DFT results

Within DFT (r2SCAN), PbInGaF6 (space group P312, no. 149) is found to have an E above hull of 93 meV atom⁻¹, an atomisation energy per atom of 3.97 eV atom⁻¹, a theoretical density of 5.09 g/cm^3 and a SOC-corrected formation energy of -2.444 eV atom⁻¹.
Within r2SCAN+U, FeHf(SO4)3 (space group Cc, no. 9) is found to have an E above hull of 0.0 meV atom⁻¹, a theoretical density of 3.47 g/cm^3 and a SOC-corrected formation energy of -1.986 eV atom⁻¹.
Within DFT (r2SCAN), LaZn2PN4 (space group I-42m, no. 121) is found to have an E above hull of 0.0 meV atom⁻¹, an atomisation energy per atom of 4.55 eV atom⁻¹ and a theoretical density of 6.20 g/cm^3.
RbCaBiI6 (space group P312, no. 149) was studied in r2SCAN+rVV10, where its E above hull equals 35 meV atom⁻¹, its atomisation energy per atom equals 2.79 eV atom⁻¹, its theoretical density equals 4.32 g/cm^3 and its SOC-corrected formation energy equals -1.157 eV atom⁻¹.